First-principles data

We ran DFT (r2SCAN) on V5Se4 (I4/m) and found that its unit-cell volume is 286.7 Å³ and its number of formula units Z is 2.
We ran DFT (PBEsol) on ZrSn3S8 (R-3m) and found that its volume of the conventional unit cell (hexagonal axes, Z = 3) is 833.4 Å³.
We ran MACE-MPA-0 (machine-learned potential) on trigonal AlLu2LaO6 (P3m1) and found that its unit cell volume (Z = 1) is 127.9 Å³.
We ran r2SCAN+rVV10 on monoclinic Ga3Te2Se2 (C2/m) and found that its unit cell volume (Z = 2) is 332.0 Å³.
When BaInO3 (Pm-3m) is calculated with MACE-MPA-0 (machine-learned potential), the unit cell volume (Z = 1) is 78.38 Å³.
When rhombohedral CdHg3Se2Te2 (R3m) is calculated with DFT (PBEsol), the unit cell volume (hexagonal axes) is 755.5 Å³ and the number of formula units Z is 3.
We ran DFT (r2SCAN) on orthorhombic NiTiAs (Pnma) and found that its cell volume (12 atoms) is 163.3 Å³.
When Cs2KCeI6 (Fm-3m) is calculated with r2SCAN+U, the volume of the conventional unit cell (Z = 4) is 2150 Å³.